Zr2Mo2GeC3 in P63/mmc | r²SCAN | total magnetic moment 0.00 μB per formula unit
BiAl(BO3)2 in C2 | r²SCAN+rVV10 | net magnetic moment 0.00 μB per formula unit
K2NiS2 in No. 71 | r²SCAN+rVV10 | net magnetic moment 0.00 μB per formula unit
Cs3IrO2 in No. 136 | r²SCAN (remark: the magnetic order is undecided) | net magnetic moment 2.00 μB/formula unit
KBaBi2Nb3O12 in Cm | r²SCAN | total spin moment 0.00 μB/formula unit
Ca2CrO4Cl in Pbcm | r²SCAN+U | net magnetic moment 1.00 μB per formula unit
CsF6FeGa in No. 74 | PBE+U | net moment 0.00 μB/formula unit
Cl6GeKV in No. 149 | GGA-PBEsol (remark: another spin order may be lower) | magnetic moment per formula unit 2.00 μB
CuSO4 in Pnma | RPBE (remark: it relaxed far from the starting structure; in its own antiferromagnetic order) | net magnetic moment 0.00 μB/formula unit
AsHgO4Zn in No. 2 | r²SCAN+rVV10 | total magnetic moment 0.00 μB per formula unit
CrO5Sb in No. 15 | r²SCAN+U | magnetic moment per formula unit 0.00 μB
NdZn2Ga2 in I4/mmm | r²SCAN (remark: 4f moments left out) | total spin moment 0.00 μB per formula unit
AsSr2 in No. 166 | r²SCAN | total magnetic moment 0.00 μB/formula unit
Lu2O7Pb4 in No. 111 | r²SCAN | total spin moment 0.00 μB per formula unit
O2Pb3Te in No. 11 | GGA-PBE | total spin moment 0.00 μB/formula unit
BaBe2P2 in No. 139 | r²SCAN+rVV10 | net magnetic moment 0.00 μB/formula unit